DFT results

r²SCAN predicts that scandium(III) telluride (Sc2Te3) (R3̄c, No. 167) has a minimum optical phonon frequency ω_min at the Γ point (imaginary modes negative) of 59.50 1/cm, an isotropically averaged linear thermal expansion coefficient (TEC) at room temperature of 10.04 ×10⁻⁶ K⁻¹, a mode-averaged Grüneisen parameter at room temperature of 1.196, a heat capacity at constant pressure (300 K) of 121.25 J/(mol K) and an entropy at 298.15 K of 200.20 J/(mol K). r2SCAN+rVV10 predicts that LaSbTeY (R3m, No. 160) has a convex hull distance ΔE_hull of 13 meV per atom, a cohesive energy of 5.09 eV/atom, a DOS at EF of 0.42 per eV per atom, a bare electronic specific heat coefficient γ of 3.92 mJ/(mol K²), a crystal density of 6.25 g/cm^3 and a ΔEf with SOC of -1.623 eV/atom. r²SCAN predicts that intermetallic MnNiPtAl (F4̄3m, No. 216) has a convex hull distance ΔE_hull of 28 meV per atom, a cohesive energy of 4.98 eV/atom, a DOS at EF of 0.61 per eV per atom, a bare electronic specific heat coefficient γ of 5.80 mJ/(mol K²), a crystal density of 10.36 g/cm^3 and a ΔEf with SOC of -0.682 eV/atom. PBEsol+DMFT gives the barium rhodium arsenide BaRhAs₂ (R3̄m, No. 166) a Sommerfeld coefficient γ of 4.240 mJ/(mol K²). PBEsol+DMFT predicts that oP10-chromium tetraboride (CrB4) has a Sommerfeld coefficient γ of 1.225 mJ/(mol K²). PBEsol+DMFT predicts that the titanium sulfide Ti₂S (P3̄m1, No. 164) has a Sommerfeld coefficient γ of 3.597 mJ/(mol K²). PBEsol+DMFT gives LaCoSi2 (Cmcm) a Sommerfeld coefficient γ of 12.796 mJ/(mol K²). PBEsol+DMFT predicts that HfCrIr6 (P4/mmm) has a Sommerfeld coefficient γ of 18.472 mJ/(mol K²). PBEsol+DMFT gives orthorhombic Al₆Mn a Sommerfeld coefficient γ of 5.425 mJ/(mol K²). r²SCAN predicts that AcMnPtO6 (P312) has a convex hull distance ΔE_hull of 56 meV per atom, a cohesive energy of 5.24 eV/atom, a DOS at EF of 0.43 per eV per atom, a bare electronic specific heat coefficient γ of 9.18 mJ/(mol K²), a crystal density of 7.83 g/cm^3 and a ΔEf with SOC of -1.981 eV/atom. PBEsol+DMFT gives Hf3NbCN3 (Amm2) (-1.5% biaxial strain in the (001) plane) a Sommerfeld coefficient γ of 5.936 mJ/(mol K²). r²SCAN predicts that YRhAu2 (P4/mmm) has a convex hull distance ΔE_hull of 0.0 meV per atom, a cohesive energy of 4.82 eV/atom, a DOS at EF of 0.14 per eV per atom, a bare electronic specific heat coefficient γ of 1.32 mJ/(mol K²), a crystal density of 13.43 g/cm^3 and a ΔEf with SOC of -0.732 eV/atom. r²SCAN gives Ti2Nb4C3P3 (C2/c) a convex hull distance ΔE_hull of 0.0 meV per atom, a cohesive energy of 6.69 eV/atom, a DOS at EF of 0.25 per eV per atom, a bare electronic specific heat coefficient γ of 7.0 mJ/(mol K²) and a crystal density of 6.22 g/cm^3. PBEsol+DMFT gives the hafnium vanadium titanium sulfide HfVTi₃S₁₀ (P3m1, No. 156) a Sommerfeld coefficient γ of 29.99 mJ/(mol K²). r2SCAN, harmonic predicts that the hafnium cadmium carbide Hf₄CdC₃ (P6₃/mmc, No. 194) has a vibrational entropy S_vib at 298 K (r2SCAN) of 204.8 J/(mol K), a largest vibrational wavenumber at the Brillouin-zone centre (r2SCAN, LO shift omitted) of 650 1/cm, a r2SCAN most negative phonon frequency (0 if no imaginary modes) of 0 1/cm, a min ω_opt(Γ) (r2SCAN, < 0 if imaginary) of 26 1/cm, a mean vibrational frequency from the r²SCAN functional of 301 1/cm and a phonon zero-point energy computed with the r2SCAN functional of 56.1 meV per atom. r²SCAN predicts that BaAgSeF (P4/nmm) has a heat capacity Cv at 50 K of 45.2 J/(mol K), a heat capacity Cv at 100 K of 74.4 J/(mol K), a heat capacity Cv at 200 K of 91.6 J/(mol K), a heat capacity Cv at 298 K of 96.0 J/(mol K), a heat capacity Cv at 600 K of 98.8 J/(mol K) and a heat capacity Cv at 1000 K of 99.6 J/(mol K). r²SCAN gives intermetallic Mo₄Al₃ (I4/mmm, No. 139) a convex hull distance ΔE_hull of 75 meV per atom, a cohesive energy of 4.98 eV/atom, a DOS at EF of 0.49 per eV per atom, a bare electronic specific heat coefficient γ of 8.12 mJ/(mol K²) and a crystal density of 7.21 g/cm^3. PBEsol+DMFT predicts that Pt4CoNi5 (P4/mmm) has a Sommerfeld coefficient γ of 115.1 mJ/(mol K²). r²SCAN predicts that Sr2MgAg3In4 (P-4m2) has a convex hull distance ΔE_hull of 83 meV per atom, a cohesive energy of 2.69 eV/atom, a DOS at EF of 0.52 per eV per atom, a bare electronic specific heat coefficient γ of 12.2 mJ/(mol K²) and a crystal density of 6.31 g/cm^3. r2SCAN+rVV10 predicts that the lanthanum gold bromide La₄AuBr₅ (C2/m, No. 12) has a convex hull distance ΔE_hull of 33 meV per atom, a cohesive energy of 4.52 eV/atom, a DOS at EF of 0.45 per eV per atom, a bare electronic specific heat coefficient γ of 10.5 mJ/(mol K²), a crystal density of 5.73 g/cm^3 and a ΔEf with SOC of -1.719 eV/atom. r²SCAN predicts that intermetallic V₆InAl (Pm3̄, No. 200) has a convex hull distance ΔE_hull of 86 meV per atom, a cohesive energy of 4.32 eV/atom, a DOS at EF of 0.78 per eV per atom, a bare electronic specific heat coefficient γ of 14.80 mJ/(mol K²) and a crystal density of 6.15 g/cm^3. PBEsol+DMFT predicts that NbV3Cr2Co2 (I4mm) has a Sommerfeld coefficient γ of 31.488 mJ/(mol K²). PBEsol+DMFT predicts that intermetallic Co₂AgAl₃ (P4/mmm, No. 123) has a Sommerfeld coefficient γ of 10.572 mJ/(mol K²). r²SCAN predicts that intermetallic ScFe₆Ga₆ (Immm, No. 71) has a heat capacity Cv at 50 K of 65 J/(mol K), a heat capacity Cv at 100 K of 179 J/(mol K), a heat capacity Cv at 200 K of 273 J/(mol K), a heat capacity Cv at 298 K of 300 J/(mol K), a heat capacity Cv at 600 K of 318 J/(mol K) and a heat capacity Cv at 1000 K of 322 J/(mol K). PBEsol, harmonic predicts that CrB-type tantalum monoboride (TaB) has an upper bound over lower bound of the lowest phononic bandgap from DFT-PBEsol (taken as 1 without a gap) of 2.1, a harmonic ZPVE at the GGA-PBEsol level of 70.0 meV per atom and a vibrational contribution to the entropy at T = 298 K from DFT-PBEsol of 37.2 J/(mol K). r²SCAN gives the francium rubidium fluoride Fr₄Rb₃F₈ (C2/m, No. 12) a convex hull distance ΔE_hull of 72 meV per atom, a DOS at EF of 0.63 per eV per atom, a bare electronic specific heat coefficient γ of 22.1 mJ/(mol K²), a crystal density of 5.12 g/cm^3 and a ΔEf with SOC of -2.596 eV/atom. r²SCAN gives the hafnium zirconium titanium nitride Hf₃Zr₄TiN₈ (R3̄m, No. 166) a convex hull distance ΔE_hull of 56 meV per atom, a cohesive energy of 7.21 eV/atom, a DOS at EF of 0.34 per eV per atom, a bare electronic specific heat coefficient γ of 13.0 mJ/(mol K²), a crystal density of 9.49 g/cm^3 and a ΔEf with SOC of -1.906 eV/atom. r²SCAN gives Ta2NbRu3 (P4/mmm) a convex hull distance ΔE_hull of 46 meV per atom, a cohesive energy of 7.22 eV/atom, a DOS at EF of 0.57 per eV per atom, a bare electronic specific heat coefficient γ of 8.04 mJ/(mol K²), a crystal density of 13.19 g/cm^3 and a ΔEf with SOC of -0.353 eV/atom. r²SCAN gives intermetallic LaAgZn (Imm2, No. 44) a convex hull distance ΔE_hull of 0.0 meV per atom, a cohesive energy of 3.11 eV/atom, a DOS at EF of 0.60 per eV per atom, a bare electronic specific heat coefficient γ of 4.26 mJ/(mol K²) and a crystal density of 7.42 g/cm^3. r²SCAN predicts that the calcium zinc oxide CaZnO₂ (Pnma, No. 62) has a heat capacity Cv at 50 K of 12.0 J/(mol K), a heat capacity Cv at 100 K of 36.8 J/(mol K), a heat capacity Cv at 200 K of 69.2 J/(mol K), a heat capacity Cv at 298 K of 82.8 J/(mol K), a heat capacity Cv at 600 K of 94.8 J/(mol K) and a heat capacity Cv at 1000 K of 98.0 J/(mol K). PBEsol+DMFT predicts that the barium tantalum niobium oxide Ba₂TaNbO₆ (Pmma, No. 51) (2/2 superlattice) has a Sommerfeld coefficient γ of 8.98 mJ/(mol K²). r2SCAN+rVV10 predicts that amorphous Zr₀.₅Hf₀.₃La₀.₂O₁.₅₀₂N₀.₂₆₅ (remark: a learned potential made the glass) has a phonon entropy at room temperature of 2.50 k_B per atom and a ZPVE of 64.3 meV per atom.